{"formula": "CuAu-ordered Ga0.5Al0.5N", "sg": "P-4m2, No. 115", "case": "temperature: 300, grain: 20, mass of: Ga, mass: 27.0", "xc": "Boltzmann equation in r²SCAN, with Ga's mass set to 27", "orientationally averaged lattice thermal conductivity κ_lat with boundary scattering in 20 nm grains and the mass of one element changed (r²SCAN-BTE, T = 300 K) [W/mK]": 31.81}